{"compound": "Cs2BaCdAs2", "space_group": "Pccm", "method": "SevenNet-0 (machine-learned potential)", "unit cell volume [Å³]": 481.1, "number of formula units Z": 2}
{"compound": "Li4TiS3Br2", "space_group": "Imm2", "method": "r2SCAN+rVV10", "cell volume V (20 atoms) [Å³]": 354.0, "volume per atom [Å³]": 17.70}
{"compound": "Ba4SrAu", "space_group": "P21/m", "method": "DFT (r2SCAN)", "cell volume V [Å³]": 651.0, "number of atoms in the cell": 12}
{"compound": "sodium hydrogen difluoride", "space_group": "R-3m", "method": "RPBE", "volume of the conventional unit cell (hexagonal axes, 12 atoms) [Å³]": 160.6}